phonons alone in PBEsol, with the spins held in order, at 300 K predicts that Al2CoMn (No. 123) has a phonon-limited mean free path of electrons at 300 K of 24.6 nm and a phonon-limited resistivity at 300 K of 9.86 μΩ cm.